Simulation summary

r2SCAN+rVV10 predicts that Ca₃Sn₄Te₈ (space group C2/m, No. 12) has a DOS-weighted average of E − EF over occupied Te 5p states of -2.28 eV.
r²SCAN gives Cu₅Sn₂S₇ (space group Cc, No. 9) a DOS-weighted average of E − EF over occupied S 3p states of -4.06 eV.
r2SCAN+rVV10 gives BiMnIn₂Se₆ (space group C2/c, No. 15) a DOS-weighted average of E − EF over occupied In 5s states of -6.40 eV, a number of 5p electrons per indium atom in filled states of 1.6, a number of 4p electrons per selenium atom in filled states of 4.6 and a DOS-weighted average of E − EF over occupied Se 4p states of -2.57 eV.
r2SCAN+rVV10 gives Rb₂Pd₂NpSe₄ (space group C2/m, No. 12) a DOS-weighted average of E − EF over occupied Np 5f states of -0.99 eV, a number of 4p electrons per selenium atom in filled states of 4.6 and a DOS-weighted average of E − EF over occupied Se 4p states of -2.97 eV.
r2SCAN+rVV10 gives BaLa₅Te₆ (space group C2/m, No. 12) a DOS-weighted average of E − EF over occupied Te 5s states of -12.13 eV, a number of 5p electrons per tellurium atom in filled states of 4.5 and a DOS-weighted average of E − EF over occupied Te 5p states of -3.89 eV.
r2SCAN+rVV10 predicts that FrCuAmS₃ (space group Cmcm, No. 63) has a DOS-weighted average of E − EF over occupied S 3p states of -2.69 eV.
r2SCAN+rVV10 gives AgSb₂Se₄ (space group C2/m, No. 12) a DOS-weighted average of E − EF over occupied Se 4p states of -2.89 eV.
r2SCAN+rVV10 gives SrLa5Te6 (space group C2/m) a DOS-weighted average of E − EF over occupied Te 5p states of -3.96 eV.
r2SCAN+rVV10 predicts that Zn2SnSb3 (space group Cc) has a DOS-weighted average of E − EF over occupied Sb 5s states of -8.98 eV, a number of 5p electrons per antimony atom in filled states of 3.9 and a DOS-weighted average of E − EF over occupied Sb 5p states of -2.19 eV.
r2SCAN+rVV10 gives La₄As₂TeSe (space group P2/m, No. 10) a DOS-weighted average of E − EF over occupied Se 4p states of -4.06 eV.
r2SCAN+rVV10 predicts that Sr2GaBiP (space group P21/m) has a DOS-weighted average of E − EF over occupied Bi 6p states of -2.49 eV, a number of 3p electrons per phosphorus atom in filled states of 4.5 and a DOS-weighted average of E − EF over occupied P 3p states of -2.46 eV.
r2SCAN+rVV10 gives Y3PTe2 (space group C2/m) a DOS-weighted average of E − EF over occupied Te 5p states of -4.17 eV.